According to PBE, triclinic AlIn5P2As3Sb (P1, triclinic) has a cell volume V (Z = 1) of 340.9 Å³. At the r2SCAN level, CdSe (R3m) shows a unit cell volume (hexagonal axes) of 865.8 Å³, a number of formula units Z of 15 and a volume per atom of 28.86 Å³. At the rVV10 level, hexagonal intermetallic NbIr3 (P63/mmc, hexagonal) shows a volume of the conventional unit cell of 125.2 Å³, a number of atoms in the cell of 8 and a volume per atom of 15.66 Å³. At the PBEsol level, MgP4 (P21/c) shows a unit cell volume (10 atoms) of 193.0 Å³. At the PBEsol level, orthorhombic barium hafnium zirconium oxide Ba3HfZr2O9 (Cmmm, orthorhombic) shows a unit cell volume (Z = 2) of 435.2 Å³ and a volume per atom of 14.51 Å³. According to r2SCAN, tetragonal lutetium tantalum nitride LuTaN (P4/nmm, tetragonal) has a unit cell volume (6 atoms) of 92.22 Å³. At the rVV10 level, tetragonal Ti4Nb4SeS3 (I4mm, tetragonal) shows a volume of the unit cell (24 atoms) of 430.4 Å³ and a volume per atom of 17.93 Å³. According to PBEsol, triclinic intermetallic Zr4Pt2NiPd (P1, triclinic) has a volume of the conventional unit cell (Z = 1) of 144.4 Å³ and a volume per atom of 18.05 Å³. According to r2SCAN, AgAu2F8 (C2) has a conventional cell volume (Z = 4) of 656.5 Å³. According to r²SCAN+rVV10, triclinic GeV2S5 (P-1, triclinic) has a conventional cell volume of 590.1 Å³ and a number of atoms in the cell of 32. According to r2SCAN, cubic scandium palladium boride ScPd3B (Pm-3m, cubic) has a volume of the unit cell of 74.05 Å³, a number of atoms in the cell of 5 and a volume per atom of 14.81 Å³. According to r²SCAN+rVV10, triclinic Hg2Se2Br (P-1, triclinic) has a conventional cell volume (10 atoms) of 279.2 Å³ and a volume per atom of 27.92 Å³. At the r2SCAN level, tetragonal indium germanide In2Ge (P-4m2, tetragonal) shows a unit-cell volume (Z = 25) of 1907 Å³. At the HSE06 level, Ca3InO (Pm-3m) shows a unit cell volume (5 atoms) of 116.1 Å³ and a volume per atom of 23.21 Å³. According to HISS+SOC, tetragonal BaSrCa2Ni4Si4 (I4mm, tetragonal) has a volume of the unit cell of 541.6 Å³, a number of formula units Z of 2 and a volume per atom of 22.56 Å³. According to r2SCAN, orthorhombic yttrium iron nitride YFeN2 (Pnma, orthorhombic) has a cell volume V of 194.9 Å³ and a number of formula units Z of 4. At the rev-vdW-DF2 level, trigonal TiSSe (P-3m1, trigonal) shows a unit cell volume of 125.0 Å³ and a number of formula units Z of 2. According to r2SCAN, triclinic hafnium tantalum oxide Hf15TaO32 (P1, triclinic) has a volume of the unit cell (Z = 1) of 552.5 Å³. According to HSE06, monoclinic AlInGa4P4Sb2 (C2, monoclinic) has a conventional cell volume (24 atoms) of 573.2 Å³. At the r2SCAN level, tetragonal scandium titanium indium carbide ScTi2InC (P4/mmm, tetragonal) shows a unit-cell volume (5 atoms) of 81.24 Å³. According to r²SCAN+D4, C2NS2Cl3 (P-1) has a volume of the unit cell (16 atoms) of 332.8 Å³ and a volume per atom of 20.80 Å³. At the r2SCAN level, MnPdCu6 (Fm-3m) shows a unit cell volume (32 atoms) of 396.5 Å³ and a volume per atom of 12.39 Å³. At the PBE level, Ca9Al (Cmcm) shows a unit cell volume of 1574 Å³ and a number of formula units Z of 4. According to PET-OMat-S (machine-learned potential), tetragonal lead zinc sulfide PbZnS2 (P-4m2, tetragonal) has a volume of the unit cell (4 atoms) of 109.0 Å³. At the MS2 level, trigonal ordered Mg0.5Cd0.5Se (P3m1, trigonal) shows a volume of the conventional unit cell (4 atoms) of 109.4 Å³ and a volume per atom of 27.36 Å³. According to r²SCAN+U, tetragonal potassium magnesium chromium fluoride K4MgCr2F11 (P4/mmm, tetragonal) has a conventional cell volume of 523.8 Å³ and a number of formula units Z of 2. According to PET-MAD-S 1.6 (machine-learned potential), rhombohedral scandium tantalum carbide ScTaC2 (R-3m, rhombohedral) has a volume of the unit cell (hexagonal axes, Z = 3) of 141.3 Å³. According to MACE-MPA-0 (machine-learned potential), hexagonal niobium tungsten aluminum carbide NbWAlC (P63mc, hexagonal) has a conventional cell volume (Z = 2) of 110.5 Å³ and a volume per atom of 13.81 Å³. According to r²SCAN+U, monoclinic calcium manganese vanadium oxide Ca2MnVO7 (Cm, monoclinic) has a volume of the unit cell (Z = 2) of 319.4 Å³. According to r²SCAN+D4, monoclinic (SClF2)(AsF6) (P21, monoclinic) has a volume of the unit cell of 340.8 Å³, a number of formula units Z of 2 and a volume per atom of 15.49 Å³. At the r2SCAN level, tetragonal lithium calcium oxide LiCaO (P4/mmm, tetragonal) shows a unit cell volume (3 atoms) of 47.22 Å³. According to r²SCAN+SOC, tetragonal intermetallic Sn2Cu (I4/mcm, tetragonal) has a cell volume V of 249.8 Å³, a number of atoms in the cell of 12 and a volume per atom of 20.82 Å³.